At the r²SCAN level, La3SiN3Se2 (R-3) shows a 2p-projected electron count per N site in the occupied bands of 4.2, a mean energy of the filled nitrogen 2p states measured from the valence band edge of -1.68 eV, a 4p-projected electron count per Se site in the occupied bands of 4.7 and a mean energy of the filled selenium 4p states measured from the valence band edge of -1.35 eV.